First-principles data

Formula; Space group; Theory; Result
BAl2N2As; P3m1; r2SCAN-L; hole mass (harmonic mean over directions) 0.335 m_e
Al2InAs2Sb; Cm; DFT (PBEsol); "hole mass (harmonic mean over directions) 0.138 m_e; shear modulus (Hill average) 31.35 GPa; Young's modulus (Hill average) 80.11 GPa; Poisson's ratio (Hill average) 0.278; Vickers hardness (empirical estimate) 4.734 GPa"